Task: estimate the DFT (r2SCAN) result for ScPdCuAu (I-4m2).
Answer: shear modulus 53.8 GPa, Young's modulus 144 GPa, Poisson ratio 0.34, density 10.9 g/cm³, hydrostatic bulk modulus 145 GPa and universal anisotropy index 1.3

Q: What does DFT (r2SCAN) give for Ca2AgRuO6 (R3)?
A: The shear modulus is 40.1 GPa, the Young's modulus is 107 GPa, the Poisson ratio is 0.33, the density is 5.10 g/cm³, the hydrostatic bulk modulus is 93.6 GPa and the universal anisotropy index is 0.43.